Simulation summary

Formula; Space group; Functional; Result
Cd1 Mg1 P2 Yb1; #156; DFT (r2SCAN); "effective mass of electrons in the (001) plane 0.23 m0; electron effective mass along c 1.5 m0"
H1 K1 N1 O2 P1; #148; DFT (r2SCAN); "effective mass of electrons in the (001) plane 0.53 m0; electron effective mass along c 0.51 m0"
Sr3MgSi2O8; C2/c; DFT (r2SCAN); "CB effective mass me* at 11° from the a* direction 0.43 m0; me* along b 0.45 m0; electron effective mass at 11° from the c axis 0.49 m0"
As2 Li4 Sr1; #166; DFT (r2SCAN); "effective mass of electrons in the (001) plane 0.54 m0; electron effective mass along c 0.31 m0"
Ba1 Br4 Sr1; #166; r2SCAN+rVV10; "effective mass of electrons in the (001) plane 0.53 m0; electron effective mass along c 0.52 m0"
Ba2 O6 Rh1 Sr1; #12; DFT (r2SCAN); "CB effective mass me* at 2° from the a* direction 0.89 m0; electron effective mass at 2° from the c axis 1.6 m0; me* along b 1.7 m0"
H7 Rb3 Si1; #127; DFT (r2SCAN); "effective mass of electrons in the (001) plane 0.69 m0; electron effective mass along c 0.77 m0"
Br6 Li1 Rb1 Tc1; #163; r2SCAN+rVV10; "effective mass of electrons in the (001) plane 6.8 m0; electron effective mass along c 37 m0"